r²SCAN+rVV10 predicts that HfCs2SeS2 (Cmcm) has a volume of the unit cell of 806.9 Å³ and a number of atoms in the cell of 24.
LDA gives Nb2Co4Al3 (P-3m1) (remark: doubtful) a unit-cell volume (9 atoms) of 114.4 Å³ and a volume per atom of 12.72 Å³.